formula; space group; theory; remark; result
Zr4CN; Cmmm; HSEsol; -; cell volume V (12 atoms) 193.9 Å³
Cd2Ge2S3Te; Pmmm; SevenNet-l3i5 (machine-learned potential); -; "cell volume V 179.1 Å³; number of formula units Z 1; volume per atom 22.39 Å³"
NaBaCoH6; F-43m, No. 216; r2SCAN; -; "cell volume V 434.5 Å³; number of formula units Z 4; volume per atom 12.07 Å³"
palladium silicide (Pd2Si); Fm-3m, No. 225; r2SCAN; -; "cell volume V (12 atoms) 183.7 Å³; volume per atom 15.31 Å³"
Ag2HgGeSSe3; Cm, No. 8; PBEsol; -; "cell volume V 398.0 Å³; number of atoms in the cell 16"
strontium zirconate (SrZrO3); R-3, No. 148; PBEsol; -; "cell volume V (hexagonal axes) 441.1 Å³; number of atoms in the cell 30"
TaZrMo2P4; Pmm2, No. 25; r2SCAN+SOC; -; "cell volume V (Z = 1) 126.0 Å³; volume per atom 15.75 Å³"
AgHg2LuSe2S2; Cm; HISS; -; "cell volume V 439.5 Å³; number of formula units Z 2"
Ti7NiSi8; Pm, No. 6; PBEsol; -; cell volume V (Z = 1) 227.7 Å³
BeSe2; C2/m; r2SCAN; doubtful; "cell volume V 114.5 Å³; number of atoms in the cell 6"
Ra2MgReO6; Fm-3m, No. 225; r2SCAN; -; cell volume V (Z = 4) 554.0 Å³
Cu14Hg6CdIn13BS35; P1, No. 1; r2SCANh; -; "cell volume V (70 atoms) 1514 Å³; volume per atom 21.63 Å³"
thortveitite-type cadmium pyrovanadate; -; r2SCAN+U; -; "cell volume V 309.5 Å³; number of atoms in the cell 22"
InScAl2O6; R3, No. 146; PBEsol; -; "cell volume V (hexagonal axes) 299.7 Å³; number of atoms in the cell 30"
Ir3Ga; Cmmm, No. 65; PBEsol; -; "cell volume V 112.2 Å³; number of atoms in the cell 8"
Ba2SrIn4O9; R32, No. 155; SevenNet-l3i5 (machine-learned potential); -; "cell volume V (hexagonal axes, 48 atoms) 760.1 Å³; volume per atom 15.84 Å³"